Calculated properties

Compound, Symmetry, Method, Result
tetragonal Zn4SeSTe2, I-4, Stillinger-Weber (force field), cell volume 397.9 Å³; number of atoms in the cell 16
hexagonal La23Mg4Ir7, P63mc, r2SCAN meta-GGA, cell volume (Z = 2) 2095 Å³; volume per atom 30.81 Å³